Computed values

With r2SCAN, we obtain for LiMnCoAs (space group F4̄3m) a magnetic moment of 4.0 μB/formula unit. With r²SCAN+D4, we obtain for TaNb₈C₃P₅SBr (space group P3m1) a magnetic moment of 0.00 μB/formula unit. With PBEsol, we obtain for PtCo₇Si₄ (space group Pmm2) (remark: another spin order may be lower) a magnetic moment of 1.23 μB/formula unit. Calculations on NaAgI₂ (space group Pmn2₁) with r2SCAN yield a magnetic moment of 0.00 μB/formula unit. With PBE+rVV10L, we obtain for TiVO₄ (space group Cmmm) a magnetic moment of 1.00 μB/formula unit. Calculations on Ca₂NiTeO₆ (space group P2₁/c) with r²SCAN+U yield a magnetic moment of 0.00 μB/formula unit. With r2SCAN, we obtain for Ba2InO3F (space group P4/nmm) a magnetic moment of 0.00 μB/formula unit. Calculations on Co₃PdN (space group Pm3̄m) with r2SCAN yield a magnetic moment of 5.67 μB/formula unit. Calculations on GaCrMoTe₄ (space group P3) with r²SCAN+rVV10 (remark: the magnetic order is undecided) yield a magnetic moment of 3.26 μB/formula unit. Calculations on TiMn₅Rh₆ (space group Cmmm) with r2SCAN yield a magnetic moment of 21.98 μB/formula unit. With r2SCAN, we obtain for Ti₃BiTe (space group P2₁/m) a magnetic moment of 0.00 μB/formula unit. Calculations on Na₇AgSi₄O₁₂ (space group P1) with r2SCAN yield a magnetic moment of 0.00 μB/formula unit.